Task: estimate the r2SCAN+rVV10 result for ZnBeTe2 in Pmn21 (T = 600 K).
Answer: lattice thermal conductivity κ_L of an individual 100 nm crystallite along the a axis 4.7 W/mK, single-grain lattice thermal conductivity κ_l (b axis, 100 nm grain) 3.6 W/mK and κ_L along c in a single 100 nm grain 3.5 W/mK

Task: estimate the r²SCAN result for Be2GeSiP4 in I-4 (at 600 K).
Answer: lattice thermal conductivity κ_L of an individual 100 nm crystallite along the a axis 12 W/mK, single-grain lattice thermal conductivity κ_l (b axis, 100 nm grain) 12 W/mK and κ_L along c in a single 100 nm grain 11 W/mK